Computed values

(H3O)6Sn2SbCl18·24H2O in P-1 was studied in r²SCAN+rVV10 (remark: the magnetic order is undecided), where its maximum local magnetic moment equals 0.19 μB and its saturation magnetic polarisation Js equals 0.01 T.
Within r²SCAN, Cr2GeO6 in Pnma is found to have a maximum local magnetic moment of 1.72 μB, a saturation magnetic polarisation Js of 0.49 T and a FM stabilisation energy against the most favourable competing order of 4 meV per magnetic atom.
vanadium(III) oxyfluoride in P-1 was studied in r²SCAN+U (remark: the magnetic order is undecided), where its maximum local magnetic moment equals 1.54 μB, its saturation magnetic polarisation Js equals 0.00 T and its FM stabilisation energy against the most favourable competing order equals -48.6 meV per magnetic atom.
Sr2NdCu2O7 in I4/mmm was studied in r²SCAN (remark: 4f moments left out), where its maximum local magnetic moment equals 0.33 μB, its saturation magnetic polarisation Js equals 0.00 T, its magnitude of the spin polarization at the Fermi level equals 0.00 % and its FM stabilisation energy against the most favourable competing order equals -15.5 meV per magnetic atom.